Simulation summary

r²SCAN predicts that Au3 Ni1 (space group P4/mmm, no. 123) has a spectral reflectance R(λ) at 450 nm of 57 %, a spectral reflectance R(λ) at 550 nm of 63 %, a spectral reflectance R(λ) at 633 nm of 67 % and a spectral reflectance R(λ) at 650 nm of 68 %.
r²SCAN predicts that Ir1 Pt2 Rh2 (space group Immm, no. 71) has a spectral reflectance R(λ) at 450 nm of 77 %, a spectral reflectance R(λ) at 550 nm of 80 %, a spectral reflectance R(λ) at 633 nm of 81 % and a spectral reflectance R(λ) at 650 nm of 81 %.
r²SCAN gives Zr9TiIn2 (space group P4/mmm) a spectral reflectance R(λ) at 450 nm of 54 %, a spectral reflectance R(λ) at 550 nm of 57 %, a spectral reflectance R(λ) at 633 nm of 60 % and a spectral reflectance R(λ) at 650 nm of 61 %.
r²SCAN predicts that Au1 Sn2 (space group Pnnm, no. 58) has a spectral reflectance R(λ) at 450 nm of 71 %, a spectral reflectance R(λ) at 550 nm of 70 %, a spectral reflectance R(λ) at 633 nm of 69 % and a spectral reflectance R(λ) at 650 nm of 70 %.
r²SCAN gives In1 Ir1 Sb1 (space group F-43m, no. 216) a spectral reflectance R(λ) at 450 nm of 42 %, a spectral reflectance R(λ) at 550 nm of 46 %, a spectral reflectance R(λ) at 633 nm of 49 % and a spectral reflectance R(λ) at 650 nm of 50 %.
r²SCAN gives Ca1 Pd4 (space group Imma, no. 74) a spectral reflectance R(λ) at 450 nm of 52 %, a spectral reflectance R(λ) at 550 nm of 56 %, a spectral reflectance R(λ) at 633 nm of 57 % and a spectral reflectance R(λ) at 650 nm of 57 %.
r²SCAN predicts that Ba4SrGa5Sn (space group P-6m2) has a spectral reflectance R(λ) at 450 nm of 49 %, a spectral reflectance R(λ) at 550 nm of 51 %, a spectral reflectance R(λ) at 633 nm of 52 % and a spectral reflectance R(λ) at 650 nm of 51 %.
r²SCAN gives Mo5 V1 (space group Cmmm, no. 65) a spectral reflectance R(λ) at 450 nm of 58 %, a spectral reflectance R(λ) at 550 nm of 59 %, a spectral reflectance R(λ) at 633 nm of 60 % and a spectral reflectance R(λ) at 650 nm of 60 %.
r²SCAN gives In2 Pt1 Yb1 (space group Cmcm, no. 63) a spectral reflectance R(λ) at 450 nm of 52 %, a spectral reflectance R(λ) at 550 nm of 50 %, a spectral reflectance R(λ) at 633 nm of 54 % and a spectral reflectance R(λ) at 650 nm of 56 %.
r²SCAN gives Ti2Ni3Rh3 (space group Pmmm) a spectral reflectance R(λ) at 450 nm of 68 %, a spectral reflectance R(λ) at 550 nm of 67 %, a spectral reflectance R(λ) at 633 nm of 65 % and a spectral reflectance R(λ) at 650 nm of 65 %.
r²SCAN gives Ag1 N1 Ti2 (space group Cmcm, no. 63) a spectral reflectance R(λ) at 450 nm of 50 %, a spectral reflectance R(λ) at 550 nm of 53 %, a spectral reflectance R(λ) at 633 nm of 55 % and a spectral reflectance R(λ) at 650 nm of 56 %.
r²SCAN predicts that C2 La2 Se1 (space group C2/c, no. 15) has a spectral reflectance R(λ) at 450 nm of 15 %, a spectral reflectance R(λ) at 550 nm of 33 %, a spectral reflectance R(λ) at 633 nm of 56 % and a spectral reflectance R(λ) at 650 nm of 57 %.
r²SCAN gives YNiSi (space group Pnma) a spectral reflectance R(λ) at 450 nm of 40 %, a spectral reflectance R(λ) at 550 nm of 45 %, a spectral reflectance R(λ) at 633 nm of 47 % and a spectral reflectance R(λ) at 650 nm of 47 %.
r²SCAN gives Mo1 Ta1 W2 (space group F-43m, no. 216) a spectral reflectance R(λ) at 450 nm of 52 %, a spectral reflectance R(λ) at 550 nm of 52 %, a spectral reflectance R(λ) at 633 nm of 58 % and a spectral reflectance R(λ) at 650 nm of 60 %.
r²SCAN predicts that Ge3 Sc2 Zn2 (space group C2/m, no. 12) has a spectral reflectance R(λ) at 450 nm of 50 %, a spectral reflectance R(λ) at 550 nm of 49 %, a spectral reflectance R(λ) at 633 nm of 53 % and a spectral reflectance R(λ) at 650 nm of 53 %.
r²SCAN gives TiGaGe (space group Cmcm) a spectral reflectance R(λ) at 450 nm of 51 %, a spectral reflectance R(λ) at 550 nm of 53 %, a spectral reflectance R(λ) at 633 nm of 51 % and a spectral reflectance R(λ) at 650 nm of 51 %.
r²SCAN predicts that Al2 Ir3 Sr1 (space group P6/mmm, no. 191) has a spectral reflectance R(λ) at 450 nm of 53 %, a spectral reflectance R(λ) at 550 nm of 62 %, a spectral reflectance R(λ) at 633 nm of 72 % and a spectral reflectance R(λ) at 650 nm of 74 %.
r²SCAN predicts that Ge1 La1 Ni2 (space group Pmma, no. 51) has a spectral reflectance R(λ) at 450 nm of 46 %, a spectral reflectance R(λ) at 550 nm of 50 %, a spectral reflectance R(λ) at 633 nm of 52 % and a spectral reflectance R(λ) at 650 nm of 52 %.
r²SCAN gives Ba1 O8 Ta5 (space group P4/m, no. 83) a spectral reflectance R(λ) at 450 nm of 35 %, a spectral reflectance R(λ) at 550 nm of 36 %, a spectral reflectance R(λ) at 633 nm of 32 % and a spectral reflectance R(λ) at 650 nm of 31 %.
r²SCAN predicts that Nb5 Pd2 (space group I4/mmm, no. 139) has a spectral reflectance R(λ) at 450 nm of 55 %, a spectral reflectance R(λ) at 550 nm of 58 %, a spectral reflectance R(λ) at 633 nm of 58 % and a spectral reflectance R(λ) at 650 nm of 58 %.
r²SCAN predicts that Au1 La4 O7 (space group C2/m, no. 12) has a spectral reflectance R(λ) at 450 nm of 15 %, a spectral reflectance R(λ) at 550 nm of 13 %, a spectral reflectance R(λ) at 633 nm of 11 % and a spectral reflectance R(λ) at 650 nm of 11 %.
r²SCAN gives Cr1 Ru2 V5 (space group I4/mmm, no. 139) a spectral reflectance R(λ) at 450 nm of 60 %, a spectral reflectance R(λ) at 550 nm of 59 %, a spectral reflectance R(λ) at 633 nm of 58 % and a spectral reflectance R(λ) at 650 nm of 58 %.
r²SCAN gives Al2 Hf1 Sc1 (space group P4/mmm, no. 123) a spectral reflectance R(λ) at 450 nm of 49 %, a spectral reflectance R(λ) at 550 nm of 53 %, a spectral reflectance R(λ) at 633 nm of 52 % and a spectral reflectance R(λ) at 650 nm of 52 %.
r²SCAN gives Pd12 Sn1 Y3 (space group P4/mmm, no. 123) a spectral reflectance R(λ) at 450 nm of 57 %, a spectral reflectance R(λ) at 550 nm of 51 %, a spectral reflectance R(λ) at 633 nm of 50 % and a spectral reflectance R(λ) at 650 nm of 51 %.
r2SCAN+rVV10 gives Ca4 Sb1 Te3 (space group Pm-3m, no. 221) a spectral reflectance R(λ) at 450 nm of 24 %, a spectral reflectance R(λ) at 550 nm of 16 %, a spectral reflectance R(λ) at 633 nm of 12 % and a spectral reflectance R(λ) at 650 nm of 12 %.
r²SCAN predicts that In3 Ir2 Mg3 Pt1 (space group P-62m, no. 189) has a spectral reflectance R(λ) at 450 nm of 40 %, a spectral reflectance R(λ) at 550 nm of 51 %, a spectral reflectance R(λ) at 633 nm of 53 % and a spectral reflectance R(λ) at 650 nm of 55 %.
r²SCAN predicts that Ba2Pd4InGe3 (space group P-4m2) has a spectral reflectance R(λ) at 450 nm of 40 %, a spectral reflectance R(λ) at 550 nm of 66 %, a spectral reflectance R(λ) at 633 nm of 66 % and a spectral reflectance R(λ) at 650 nm of 66 %.
r²SCAN predicts that Cr2NiIr2 (space group C2/m) has a spectral reflectance R(λ) at 450 nm of 66 %, a spectral reflectance R(λ) at 550 nm of 68 %, a spectral reflectance R(λ) at 633 nm of 68 % and a spectral reflectance R(λ) at 650 nm of 68 %.
r²SCAN predicts that Ir2 Sc1 Si1 (space group Cmcm, no. 63) has a spectral reflectance R(λ) at 450 nm of 50 %, a spectral reflectance R(λ) at 550 nm of 48 %, a spectral reflectance R(λ) at 633 nm of 45 % and a spectral reflectance R(λ) at 650 nm of 44 %.
r²SCAN predicts that Ag1 Ca2 Pt4 Sn3 (space group P-4m2, no. 115) has a spectral reflectance R(λ) at 450 nm of 42 %, a spectral reflectance R(λ) at 550 nm of 57 %, a spectral reflectance R(λ) at 633 nm of 63 % and a spectral reflectance R(λ) at 650 nm of 64 %.
r²SCAN gives Al1 B2 Y2 (space group Cmmm, no. 65) a spectral reflectance R(λ) at 450 nm of 47 %, a spectral reflectance R(λ) at 550 nm of 45 %, a spectral reflectance R(λ) at 633 nm of 43 % and a spectral reflectance R(λ) at 650 nm of 42 %.
r²SCAN gives O1 Sc1 Zn1 Zr2 (space group P4/mmm, no. 123) a spectral reflectance R(λ) at 450 nm of 52 %, a spectral reflectance R(λ) at 550 nm of 52 %, a spectral reflectance R(λ) at 633 nm of 50 % and a spectral reflectance R(λ) at 650 nm of 51 %.